DFT results

Within r²SCAN, monoclinic LuNi$_2$B$_2$ (C2/c) is found to have a σ$_{abs}$/V for a small spherical nanoparticle in water at λ = 400–700 nm of 19 μm²/μm³ and a σ$_{abs}$/V for a small spherical nanoparticle in water at λ = 700–1350 nm of 6.0 μm²/μm³. Within r²SCAN, tetragonal InB$_4$N$_5$ (I-4) (remark: without LO-TO splitting) is found to have a highest phonon wavenumber at q = 0 (without LO–TO splitting) of 1016 cm⁻¹. Within r²SCAN+rVV10, 1T-HfTe$_2$ is found to have a lattice parameter a of 3.974 Å and a lattice parameter c of 6.760 Å. Measurements on HfTe2 (P-3m1) find a = 3.949, c = 6.651 Å (octahedral, metal-rich sample). Within r²SCAN with HSE06 band edges, a V$_{\mathrm{Rb}}$ center in triclinic Rb$_2$Li$_2$SiO$_4$ (P-1) (2i, frac. coords. 0.03 0.15 0.27, growth conditions minimizing the defect's E$_{form}$) (remark: further charges may be stable) is found to have a ΔE$_f$(q = 0) with the Fermi energy at the VBM of 1.02 eV and a ΔE$_f$(q = -1) with the Fermi energy at the VBM of 2.48 eV. Within r²SCAN, half-Heusler TiCoAs (at 12 GPa) is found to have a lowest q = 0 optical phonon frequency ν$_{opt}$ (minus sign if imaginary) of 282.7 cm⁻¹, an average lattice thermal conductivity at 300 K of 45.12 W/mK and an average κ$_L$ at 300 K (isotopically pure) of 46.35 W/mK. The (110) surface of orthorhombic BeSiAsP (I2$_1$2$_1$2$_1$) (BeSiP$_2$-terminated, with BeSiAs$_2$ beneath, from the bulk band edges) was studied in HSE06, where its surface electron affinity equals 4.22 eV. Within r²SCAN, trigonal ordered Ba$_{0.5}$Sr$_{0.5}$InGe (P-3m1) is found to have an elastic tensor component C$_{11}$ of 95.8 GPa, an elastic tensor component C$_{12}$ of 23.5 GPa, an elastic tensor component C$_{13}$ of 20.9 GPa, an elastic tensor component C$_{33}$ of 58.0 GPa, an elastic tensor component C$_{44}$ of 30.1 GPa and an elastic tensor component C$_{14}$ of -9.5 GPa. Within r²SCAN with spin–orbit coupling, NbVIr2 (P4/mmm) is found to have an orbital contribution to the V magnetic moment with spins oriented along the c axis of 0.020 Bohr magnetons and an orbital moment μ$_L$ of V for b-axis magnetisation of 0.009 Bohr magnetons.